mBEEF run on Ca2LaNbO6 (R-3) finished: conventional cell volume (hexagonal axes) = 436.8 Å³, number of atoms in the cell = 30
r2SCAN+rVV10 run on magnesium hexafluoroantimonate (MgSb2F12) (C2) finished: unit-cell volume = 377.7 Å³, number of formula units Z = 2
DFT (LDA) run on hexagonal FeNiGe (remark: doubtful) finished: volume of the unit cell (Z = 2) = 67.27 Å³
hybrid DFT (HSE06) run on PtCuGaIn (F-43m) finished: conventional cell volume = 255.2 Å³, number of formula units Z = 4, volume per atom = 15.95 Å³
r2SCAN+rVV10 run on SrZnSb3 (C2/m) finished: volume of the conventional unit cell = 1141 Å³, number of formula units Z = 8, volume per atom = 28.53 Å³
PET-OMAD-S (machine-learned potential) run on GaAl3P3As (Pmm2) finished: cell volume = 167.6 Å³, number of formula units Z = 1
DFT (r2SCAN) run on Sc5Ir3 (P63/mcm) finished: cell volume (16 atoms) = 305.1 Å³
SevenNet-0 (machine-learned potential) run on zinc metagermanate ilmenite finished: conventional cell volume (hexagonal axes) = 310.5 Å³, number of formula units Z = 6, volume per atom = 10.35 Å³